Simulation summary

Within r2SCAN meta-GGA, Sc2InB2 [Cmmm, orthorhombic] is found to have a volume-specific absorption cross-section σ_abs/V of a small sphere in H₂O (400–700 nm) of 15 μm²/μm³ and a volume-specific absorption cross-section σ_abs/V of a small sphere in H₂O (700–1350 nm) of 7.7 μm²/μm³. BaCu2Au9 [I4_1/amd, tetragonal] was studied in r2SCAN meta-GGA, where its volume-specific absorption cross-section σ_abs/V of a small sphere in H₂O (400–700 nm) equals 28 μm²/μm³ and its volume-specific absorption cross-section σ_abs/V of a small sphere in H₂O (700–1350 nm) equals 3.1 μm²/μm³. HfPd9Bi2 [P4/mmm, tetragonal] was studied in r2SCAN meta-GGA, where its volume-specific absorption cross-section σ_abs/V of a small sphere in H₂O (400–700 nm) equals 12 μm²/μm³ and its volume-specific absorption cross-section σ_abs/V of a small sphere in H₂O (700–1350 nm) equals 4.0 μm²/μm³. Within r2SCAN meta-GGA, Ba2Pd2In [C2/c, monoclinic] is found to have a volume-specific absorption cross-section σ_abs/V of a small sphere in H₂O (400–700 nm) of 25 μm²/μm³ and a volume-specific absorption cross-section σ_abs/V of a small sphere in H₂O (700–1350 nm) of 6.1 μm²/μm³.